| compound | symmetry | method | incompressibility [GPa] |
|---|---|---|---|
| STe3Tl2Y2 | Cm | GGA-PBEsol | 36 |